Computed values

1. MnCoMg₁₄O₁₆ in Pmmm: r2SCAN+U shifted to the HSE06 gap static refractive index n(0) 1.73, high-frequency dielectric constant ε∞ 3.00, index of refraction at 589 nm 1.75, zero-frequency electronic birefringence Δn(0) 0.023, optical birefringence at 589 nm 0.028, Abbe coefficient 54